DFT results

CuGaO3 (C2/m, no. 12) was studied in r²SCAN+rVV10, where its unit-cell volume (Z = 4) equals 204.4 Å³.

Within DFT-LDA, Hf2Li (I4/mmm) is found to have a conventional cell volume of 116.9 Å³ and a number of atoms in the cell of 6.

YPt (P6_3/mmc, no. 194) was studied in DFT-LDA, where its unit cell volume (4 atoms) equals 88.91 Å³.

Within r²SCAN, Y3ScO6 (R-3, no. 148) is found to have a conventional cell volume (hexagonal axes, Z = 6) of 846.2 Å³.

Ti6GeN (R-3m, no. 166) was studied in r²SCAN, where its volume of the unit cell (hexagonal axes, 24 atoms) equals 364.8 Å³.

ScAlPAs (P-4m2) was studied in DFT-LDA, where its unit cell volume (Z = 2) equals 188.5 Å³ and its volume per atom equals 23.56 Å³.

CaMnGe2O6 (C2/c) was studied in r²SCAN+U, where its unit cell volume (Z = 4) equals 496.8 Å³ and its volume per atom equals 12.42 Å³.

Rb3GeS3 (C2/m, no. 12) was studied in r²SCAN, where its unit cell volume (28 atoms) equals 882.3 Å³.

chalcopyrite MgSiAs2 (I-42d) was studied in GGA-PBE, where its unit cell volume (16 atoms) equals 385.3 Å³ and its volume per atom equals 24.08 Å³.

Within r²SCAN, KTlCl4 (I4_1/a, no. 88) is found to have a conventional cell volume (Z = 4) of 728.8 Å³.

Within PET-OMat-S (machine-learned potential), FeNi5 (Cmmm, no. 65) is found to have a unit cell volume of 130.9 Å³ and a number of formula units Z of 2.

CsRbSn4Br10 (I422, no. 97) was studied in GGA-PBEsol, where its unit-cell volume (32 atoms) equals 1031 Å³.